DFT results

SnGeN2 (I-42d), on the lattice of ZnGeN2 by PET-MAD-S 1.6 (machine-learned potential) -> lowest optical phonon at the zone centre (negative if imaginary) -299.1 cm⁻¹
ordered Sn0.5Ge0.5Te, two-dimensional crystal, bilayer, one layer rotated by 180°, Sn directly above Ge by hybrid DFT (HSE06) -> density of states within about 0.2 eV of the Fermi level 0.160 states/eV per atom
LiMgCd6 (P-6m2, No. 187) by DFT (r2SCAN) -> reflectance (450 nm) 84 %, reflectance (550 nm) 81 %, reflectance (633 nm) 83 %, reflectance (650 nm) 84 %
CaNiRuGe2 (I-4m2) by DFT (r2SCAN) -> plasma frequency 4.07 eV, rms Fermi velocity 5.89 ×10⁵ m/s, resistivity times mean free path 17.8 ×10⁻¹⁶ Ω m², lowest plasma frequency 3.75 eV, highest plasma frequency 4.64 eV, resistivity times mean free path along best axis 14.8 ×10⁻¹⁶ Ω m²
C5H3NO3S (Pna2_1, No. 33) by r2SCAN+rVV10 shifted to the HSE06 gap -> onset of direct absorption at 1 per μm 3.23 eV, theoretical onset above band gap 0.08 eV, onset of direct absorption at 10 per μm 3.68 eV, direct absorption at 589 nm 0.00 per μm, efficiency of an ideal solar cell 0.5 μm thick by direct absorption 2.3 %
BaLaAgSeS2 (Cmcm, No. 63) by hybrid DFT (HSE06) -> theoretical band gap 2.5 eV
CaBi2 (Cmcm, No. 63) by r2SCAN+SOC (remark: The undoped crystal's own electrons and holes change the coefficient by 10 μV/K or more up to 10²¹ per cm³ at 300 K, up to 10²¹ at 600 K and up to 10²¹ at 900 K, and the second set's often at heavier doping and lower temperature too. Those values, of which some even have their sign reversed, hang on the overlap, and on giving electrons and holes the same relaxation time. r2SCAN can close a real gap) -> undoped Seebeck coefficient with scattering by density of states (600 K) -9 μV/K, undoped Seebeck coefficient with scattering by density of states (900 K) -16 μV/K
MgPtPdAu (Pmmm, No. 47) by DFT (r2SCAN) -> electron-phonon coupling constant λ 0.251, electrons' mean free path at 300 K 17.00 nm
SrPt3In2 (P6/mmm) by DFT (r2SCAN) -> theoretical band gap 0.0 eV
ZrTiPd (I4mm) by DFT (r2SCAN) -> mean Bader basin volume (Zr) 18.8 Å³, mean Bader basin volume (Ti) 12.8 Å³, mean Bader basin volume (Pd) 22.4 Å³
HfMn2N (P4/nmm, No. 129) by DFT (r2SCAN) -> net magnetic moment 0.0 μB/atom
1L-PtSe2 in contact with Ir(100) by r2SCAN+rVV10 with HSE06 band edges (remark: this method failed a lab check: a barrier's change between two contacts, against spectra) -> electron barrier 1.12 eV, hole barrier 0.618 eV
Cu8Ga7NbO16 (P1, No. 1) by DFT (r2SCAN) -> density 5.83 g/cm³, energy above competing phases 259 meV/atom, cohesive energy 4.57 eV/atom
tavorite-type LiMn(PO4)F by r2SCAN+U -> Neel temperature 23 K, mean field temperature 35 K, Curie Weiss temperature 0.11 K, magnon bandwidth 7.4 meV, fastest magnon speed 2.0 km/s, slowest magnon speed 0.60 km/s
F-43m InP(110) on P21/m HfS3(001) by r2SCAN+rVV10 with HSE06 band edges -> valence offset (film less substrate) 1.12 eV, conduction offset (film less substrate) 0.568 eV
ordered Cd0.5Zn0.5Te (P3m1, No. 156), Cd_i, at the chemical potential limit most favorable to the defect by r2SCAN+rVV10 with HSE06 band edges (remark: further charges may be stable) -> formation energy with Fermi level in mid gap 1.65 eV
C11H9BrCl2O2 (P-1) by r2SCAN+rVV10 -> field gradient Vzz (Br) 73.0 ×10²¹ V/m², field gradient's asymmetry (Br) 0.02, quadrupole coupling size (Br) 545 MHz, highest NQR line (Br) 273 MHz
ZnInGa6 (Pmm2, No. 25) by DFT (r2SCAN) -> permittivity at 633 nm (ε1) -14, permittivity at 633 nm (ε2) 9.7
CoRh5 (Pmmm, No. 47) by DFT (r2SCAN) -> mean Bader basin volume (Co) 10.4 Å³, mean Bader basin volume (Rh) 14.0 Å³
ZrSe2 (P-3m1), temperature: 300, bands: hse06, carriers: electrons, doping: 19 by AMSET without the carriers' screening of phonons (r2SCAN's bands fitted to HSE06's, with spin-orbit coupling) -> Seebeck coefficient with 10¹⁹ electrons per cm³ at 300 K by AMSET -308 μV/K, peak power factor with electrons at 300 K by AMSET 10.9 μW/(cm K²), peak power factor with electrons at 300 K by AMSET along the best axis 14.7 μW/(cm K²), ratio of the best axis's peak power factor with electrons at 300 K by AMSET to the worst axis's at that doping 4.3, peak figure of merit with electrons at 300 K for an assumed lattice 0.25
Cu3MnSe2S2 (Cmm2, No. 35) by DFT (r2SCAN) -> net magnetic moment 0.0 μB/atom
Y2Pd3Ag4 (C2/m) by DFT (r2SCAN) -> plasma frequency 4.35 eV, rms Fermi velocity 5.77 ×10⁵ m/s, resistivity times mean free path 15.9 ×10⁻¹⁶ Ω m², lowest plasma frequency 4.05 eV, highest plasma frequency 4.54 eV, resistivity times mean free path along best axis 14.9 ×10⁻¹⁶ Ω m²
Li2CaH4 (I41/amd) by DFT (r2SCAN) -> energy above hull 55 meV/atom, cohesive energy 2.58 eV/atom, density 1.31 g/cm³
Y3AmV4O16 (C222, No. 21) by DFT (r2SCAN) -> nearest neighbours (V–O) 1.71 Å, nearest neighbours (Y–O) 2.29 Å, nearest neighbours (Am–O) 2.37 Å
LiHgBr3 (C2/m, No. 12) by rVV10 -> volume 29 Å³/atom
YMnNiGe2 (I-4m2, No. 119) by DFT (r2SCAN) -> magnetisation 0.56 T, spin polarisation at Fermi level 1 %
Sr3MnTiO7 (I4mm, No. 107) by r2SCAN+U -> bulk over shear modulus 1.61, longitudinal sound speed 7.26 km/s, transverse sound speed 4.23 km/s, mean sound speed 4.70 km/s, Debye temperature 602 K, minimum lattice thermal conductivity 1.6 W/(m K)
Mn7(PO4)6 (P-1, No. 2) by r2SCAN+U -> volume 12 Å³/atom
Tl2HfF6 (P-3m1, No. 164) by DFT (r2SCAN) -> shear modulus 12 GPa, Young's modulus 32 GPa
ZnGe4P2 (I4_1/amd, No. 141) by r2SCAN+rVV10 -> formation energy -0.1 eV/atom
ordered Ge0.75Sn0.25S0.75Se0.25 (R3m, No. 160) by BEEF-vdW (remark: doubtful: it includes the strain energy of another functional's geometry) -> formation energy -0.3 eV/atom
YSbSe3 (P2_1/m, No. 11), hole-type charge carriers by r2SCAN+SOC (remark: The undoped crystal's own electrons and holes change the coefficient by 10 μV/K or more up to 10¹⁸ per cm³ at 900 K, and the second set's often at heavier doping and lower temperature too. Those values hang on the gap, and on giving electrons and holes the same relaxation time. r2SCAN usually makes a gap too narrow. HSE06 gives these bands a gap of 1.27 eV) -> Seebeck coefficient at 300 K (doping 1e+18 per cm³) 478 μV/K, Seebeck coefficient at 300 K (doping 1e+19 per cm³) 282 μV/K, Seebeck coefficient at 300 K (doping 1e+20 per cm³) 106 μV/K, Seebeck coefficient at 300 K (doping 1e+21 per cm³) 29 μV/K